Formula	Symmetry	Method	Result
cesium bismuth chromium chloride (CsBiCrCl6)	#5	r²SCAN+U+rVV10	magnetisation 0.15 T
cesium lanthanum cerium sulfide (Cs2LaCeS4)	#164	r²SCAN+rVV10	magnetisation 0.046 T
KMgCrBr6	P-31c	r²SCAN+U+rVV10	magnetisation 0.13 T
Eu2SiSe4	#11	r²SCAN+rVV10	magnetisation 0.88 T
niobium vanadium germanide (NbV2Ge6)	#21	DFT (r2SCAN)	magnetisation 0.084 T; spin polarisation at Fermi level 21 %
CrCoAs2	P-3m1	DFT (r2SCAN)	magnetisation 0.64 T; spin polarisation at Fermi level 59 %
Ce-Pb-Sn compound Ce3Pb4Sn3	#65	DFT (r2SCAN)	magnetisation 0.048 T; spin polarisation at Fermi level 3 %
rubidium thallium uranium bromide (RbTl2UBr6)	#146	r²SCAN+U	magnetisation 0.084 T
potassium gold oxide (K4AuO4)	#87	DFT (r2SCAN)	magnetisation 0.071 T
rubidium potassium chromium oxide (RbKCrO3)	#2	r²SCAN+U	magnetisation 0.24 T
Fr2LiEuAt6	#225	r²SCAN+rVV10	magnetisation 0.15 T; spin polarisation at Fermi level 76 %
ZnNiO(AsO4)	#62	r²SCAN+U	magnetisation 0.12 T
Ti6PtGa	Pm-3	DFT (r2SCAN)	magnetisation 0.060 T; spin polarisation at Fermi level 3 %
Hf-Cu-Ag compound Hf2Cu3Ag	#99	DFT (r2SCAN)	magnetisation 0.078 T; spin polarisation at Fermi level -11 %
manganese platinum oxide (MnPtO4)	#65	r²SCAN+U	magnetisation 0.61 T; spin polarisation at Fermi level 32 %
Tl2MnI2Br4	C2/m	r²SCAN+U+rVV10	magnetisation 0.12 T
Ni-Rh-Ir compound Ni5Rh4Ir	#12	DFT (r2SCAN)	magnetisation 0.68 T; spin polarisation at Fermi level -27 %
Co-Pt compound CoPt2	#62	DFT (r2SCAN)	magnetisation 0.78 T
Eu2ZnN2	I4/mmm	DFT (r2SCAN)	magnetisation 1.93 T; spin polarisation at Fermi level 92 %
LaCo3CuC	P6/mmm	DFT (r2SCAN)	magnetisation 0.047 T; spin polarisation at Fermi level -18 %
Mn-Pt-Cu compound Mn2PtCu	#119	DFT (r2SCAN)	magnetisation 0.002 T; spin polarisation at Fermi level -7 %
rubidium copper manganese bromide (Rb3CuMn2Br9)	#164	r²SCAN+U+rVV10	magnetisation 0.24 T; spin polarisation at Fermi level 100 %
mercury manganese protactinium sulfide (HgMn4PaS8)	#160	DFT (r2SCAN)	magnetisation 0.35 T; spin polarisation at Fermi level 100 %
calcium copper magnesium oxide (CaCuMg6O8)	#123	DFT (r2SCAN)	magnetisation 0.073 T; spin polarisation at Fermi level -94 %
radium gadolinium protactinium oxide (Ra2GdPaO6)	#225	DFT (r2SCAN)	magnetisation 0.46 T
K2Pu2Cl7	Cmmm	r²SCAN+U	magnetisation 0.37 T; spin polarisation at Fermi level 100 %
Y-Rh-Al compound Y4RhAl3	#25	DFT (r2SCAN)	magnetisation 0.033 T; spin polarisation at Fermi level 7 %
La10In3Sn3	P-62m	DFT (r2SCAN)	magnetisation 0.090 T; spin polarisation at Fermi level 18 %
barium lanthanum cobalt oxide (BaLa2Co3O9)	#147	r²SCAN+U	magnetisation 0.33 T; spin polarisation at Fermi level 77 %
Fe-Pd-Ag compound FePd9Ag2	#123	DFT (r2SCAN)	magnetisation 0.36 T; spin polarisation at Fermi level -41 %
Sr5Ca3Mn6Fe2O24	#6	r²SCAN+U	magnetisation 0.37 T; spin polarisation at Fermi level 76 %
sodium rhodium fluoride (NaRhF6)	#12	DFT (r2SCAN)	magnetisation 0.19 T